Computed values

1. VCo3 (space group P63/mmc): r²SCAN unit-cell volume 252.0 Å³, number of atoms in the cell 24
2. K2MoO2S2 (space group C2/c): HSE12s cell volume V 676.5 Å³, number of atoms in the cell 28
3. MgPbSn2Te4 (space group P2/m): r2SCAN0 cell volume V (8 atoms) 249.4 Å³
4. Ho2Pt (space group Pnma): r²SCAN volume of the unit cell (12 atoms) 292.1 Å³, volume per atom 24.34 Å³
5. Co6In5Al (space group Cmmm): PBEsol unit cell volume (Z = 2) 337.0 Å³, volume per atom 14.04 Å³
6. MgHgZn2Te4 (space group Cm): HSE06 volume of the conventional unit cell (16 atoms) 507.6 Å³, volume per atom 31.72 Å³
7. Ba5P2F4 (space group P3m1): r²SCAN conventional cell volume (11 atoms) 293.7 Å³, volume per atom 26.70 Å³
8. Ba4Zr3Te10 (space group I4/mmm): r²SCAN conventional cell volume 1272 Å³, number of formula units Z 2